DFT results

Formula & Space group & System & Functional & Remark & Result & experiment \\
\hline
rubidium lithium magnesium fluoride (Rb$_3$Li$_2$MgF$_9$) & P-3m1, No. 164 & - & r2SCAN meta-GGA & - & E$_{hull}$ 79 meV atom⁻¹; cohesive energy per atom 3.76 eV/atom; density of states at the Fermi level 0.66 per eV per atom; γ$_{bare}$ 23.4 mJ/(mol K²); ρ$_{calc}$ 3.75 g/cm^3 & - \\
YZnPO & R-3m & - & r2SCAN meta-GGA & - & constant-volume heat capacity at 50 K 17.6 J/(mol K); constant-volume heat capacity at 100 K 45.2 J/(mol K); constant-volume heat capacity at 200 K 75.2 J/(mol K); constant-volume heat capacity at 298 K 86.8 J/(mol K); constant-volume heat capacity at 600 K 96.4 J/(mol K); constant-volume heat capacity at 1000 K 98.4 J/(mol K) & - \\
calcium copper oxide (Ca$_2$CuO$_3$) & Immm, No. 71 & (1 0 0) surface, 6.5 Å slab & PBEsol+DMFT & - & Sommerfeld coefficient γ 3.972 mJ/(mol K²) & - \\
MoP & P-6m2 & - & r2SCAN meta-GGA & - & vib. entropy (50 K) 1.2 J/(mol K); vib. entropy (100 K) 7.6 J/(mol K); vib. entropy (200 K) 25.6 J/(mol K); vib. entropy (298 K) 41.2 J/(mol K); vib. entropy (600 K) 72.8 J/(mol K); vib. entropy (1000 K) 97.6 J/(mol K) & - \\
Mg3Ta6O11 & P-3m1 & - & r2SCAN meta-GGA & - & constant-volume heat capacity at 50 K 40 J/(mol K); constant-volume heat capacity at 100 K 136 J/(mol K); constant-volume heat capacity at 200 K 300 J/(mol K); constant-volume heat capacity at 298 K 384 J/(mol K); constant-volume heat capacity at 600 K 464 J/(mol K); constant-volume heat capacity at 1000 K 486 J/(mol K) & - \\
lithium nickel rhodium oxide (Li$_2$NiRh$_2$O$_6$) & C2/m, No. 12 & - & r²SCAN+U & - & E$_{hull}$ 60 meV atom⁻¹; density of states at the Fermi level 0.29 per eV per atom; γ$_{bare}$ 7.6 mJ/(mol K²); ρ$_{calc}$ 5.67 g/cm^3 & - \\
zirconium tantalum nitride (Zr$_3$TaN$_2$) & Cmcm, No. 63 & - & r2SCAN meta-GGA & - & E$_{hull}$ 83 meV atom⁻¹; cohesive energy per atom 7.03 eV/atom; density of states at the Fermi level 0.37 per eV per atom; γ$_{bare}$ 5.22 mJ/(mol K²); ρ$_{calc}$ 8.70 g/cm^3; formation energy with SOC -1.259 eV/atom & - \\
B11 TiAg & P4/nmm, No. 129 & +0.8% uniaxial deformation along [110] & PBEsol+DMFT & - & Sommerfeld coefficient γ 1.828 mJ/(mol K²) & - \\
ZnRuGa intermetallic & Pmmm, No. 47 & - & PBEsol+DMFT & - & Sommerfeld coefficient γ 3.837 mJ/(mol K²) & - \\
Ca$_2$Ni$_4$AlSn$_3$ intermetallic & P-4m2, No. 115 & - & r2SCAN meta-GGA & - & E$_{hull}$ 108 meV atom⁻¹; cohesive energy per atom 4.02 eV/atom; density of states at the Fermi level 0.60 per eV per atom; γ$_{bare}$ 14.0 mJ/(mol K²); ρ$_{calc}$ 6.13 g/cm^3; formation energy with SOC -0.408 eV/atom & - \\
titanium vanadium oxide (TiVO$_4$) & Pmma, No. 51 & - & PBEsol+DMFT & - & Sommerfeld coefficient γ 107.64 mJ/(mol K²) & - \\
NaCl-type RbI & - & - & PET-OMAD-S (machine-learned potential) & - & orientation-averaged linear thermal expansion coefficient α$_L$(300 K) 44.64 ppm/°C; Grüneisen parameter at 300 K 1.702; constant-pressure heat capacity (Cp) at 300 K 52.96 J/(mol K); entropy (298.15 K) 120.54 J/(mol K) & linear thermal expansion coefficient 40.7 10⁻⁶/K (NaCl type), Grüneisen parameter 1.51 (NaCl structure, 298 K, thermal expansion data), heat capacity 52.47 J/(mol K) (298.15 K), standard entropy 118 J/(mol K) (cubic, 298 K) \\
lanthanum rhodium silicide (LaRhSi$_3$) & Fmm2, No. 42 & - & PBEsol+DMFT & - & Sommerfeld coefficient γ 3.835 mJ/(mol K²) & LaRhSi3 (BaNiSn3 type, I4mm): Sommerfeld coefficient 6.05 mJ/(mol K²) (heat capacity) \\
monoclinic Ga$_2$Se$_3$ & - & - & r²SCAN, harmonic & - & r2SCAN vibrational entropy at 298 K 181.0 J/(mol K); highest Γ-point phonon frequency without LO-TO splitting (r2SCAN) 284 cm^-1; frequency of the most unstable phonon mode from r2SCAN (negative, or 0 if all modes are stable) 0 cm^-1; lowest optical phonon frequency ω$_{opt}$(Γ) in r2SCAN (< 0 if imaginary) 55 cm^-1; mean vibrational frequency from the r²SCAN functional 159 cm^-1; ZPVE (r²SCAN) 29.6 meV atom⁻¹ & Ga2Se3 (phase not stated): standard entropy 192.1 J/(mol K) (298 K) \\
La$_2$Rh$_2$Bi intermetallic & P4/mbm, No. 127 & - & PBEsol+DMFT & - & Sommerfeld coefficient γ 9.060 mJ/(mol K²) & - \\
Ca$_2$PtZn$_7$ intermetallic & P-4m2, No. 115 & - & r2SCAN meta-GGA & - & E$_{hull}$ 63 meV atom⁻¹; cohesive energy per atom 2.38 eV/atom; density of states at the Fermi level 0.42 per eV per atom; γ$_{bare}$ 9.9 mJ/(mol K²); ρ$_{calc}$ 6.65 g/cm^3; formation energy with SOC -0.361 eV/atom & - \\
CuInSn intermetallic & C2/m, No. 12 & - & r2SCAN meta-GGA & - & E$_{hull}$ 87 meV atom⁻¹; cohesive energy per atom 3.14 eV/atom; density of states at the Fermi level 0.37 per eV per atom; γ$_{bare}$ 2.64 mJ/(mol K²); ρ$_{calc}$ 7.78 g/cm^3; formation energy with SOC 0.048 eV/atom & - \\
vanadium boride (V$_2$B$_3$) & Cmcm, No. 63 & - & r2SCAN meta-GGA & - & C$_p$(300 K) 80.0 J/(mol K); mass-specific heat capacity at 300 K 0.596 J/(g K); electronic contribution to the heat capacity 1.5 J/(mol K) & heat capacity 83 J/(mol K) (298 K) \\
amorphous Si33Ge32Te35 & - & - & r²SCAN+rVV10 & a learned potential made the glass & phonon contribution to the entropy at 300 K 4.29 k_B per atom; phonon zero-point energy 35.0 meV atom⁻¹ & - \\
titanium niobium nitride (Ti$_3$NbN$_4$) & Pm-3m, No. 221 & - & DFT (PBEsol) & - & lowest optical-branch frequency at the BZ center (negative for an imaginary mode) 197.7 cm^-1; orientation-averaged linear thermal expansion coefficient α$_L$(300 K) 6.936 ppm/°C; Grüneisen parameter at 300 K 1.964; constant-pressure heat capacity (Cp) at 300 K 154.00 J/(mol K); entropy (298.15 K) 139.60 J/(mol K) & - \\
CoRhPt4 & Cmmm & - & PBEsol+DMFT & - & Sommerfeld coefficient γ 68.46 mJ/(mol K²) & - \\
Y$_4$CCl$_6$ & Pbam, No. 55 & - & r²SCAN+rVV10 & - & E$_{hull}$ 0.0 meV atom⁻¹; cohesive energy per atom 5.19 eV/atom; density of states at the Fermi level 0.31 per eV per atom; γ$_{bare}$ 7.9 mJ/(mol K²); ρ$_{calc}$ 3.28 g/cm^3 & - \\
strontium magnesium bismuth fluoride (SrMgBiF) & P4/nmm, No. 129 & - & r²SCAN+rVV10 & - & vib. entropy (50 K) 20.8 J/(mol K); vib. entropy (100 K) 55.2 J/(mol K); vib. entropy (200 K) 109.6 J/(mol K); vib. entropy (298 K) 146.0 J/(mol K); vib. entropy (600 K) 213.6 J/(mol K); vib. entropy (1000 K) 264.4 J/(mol K) & - \\
Ta$_2$Nb$_2$V$_2$AsP$_5$ & Cm, No. 8 & - & PBEsol+DMFT & - & Sommerfeld coefficient γ 3.26 mJ/(mol K²) & - \\